Task: estimate the r2SCAN+U+rVV10 result for C<sub>4</sub>H<sub>12</sub>N<sub>2</sub>O<sub>6</sub>V<sub>2</sub> (P2<sub>1</sub>/c).
Answer: EFG tensor eigenvalue V<sub>zz</sub> for N -2.71 ×10²¹ V/m², η<sub>Q</sub>(N) 0.66, N quadrupolar coupling magnitude 1.34 MHz, highest zero-field quadrupole resonance frequency of the N nuclei 1.23 MHz, EFG tensor eigenvalue V<sub>zz</sub> for V -3.72 ×10²¹ V/m² and η<sub>Q</sub>(V) 0.42

Q: What does r2SCAN+rVV10 give for C<sub>6</sub>H<sub>18</sub>HgMnN<sub>4</sub>Sb<sub>2</sub>Se<sub>5</sub> (P-1)?
A: The EFG tensor eigenvalue V<sub>zz</sub> for Mn is -1.97 ×10²¹ V/m², the η<sub>Q</sub>(Mn) is 0.74, the Mn quadrupolar coupling magnitude is 15.7 MHz and the highest zero-field quadrupole resonance frequency of the Mn nuclei is 4.34 MHz.